At the r²SCAN+rVV10 level, Mg1 Na1 Sb1 in Pnma shows a conventional cell volume (Z = 4) of 311.5 Å³.

At the GGA-PBEsol level, nickel trialuminide in C2/m shows a conventional cell volume of 111.4 Å³ and a number of formula units Z of 2.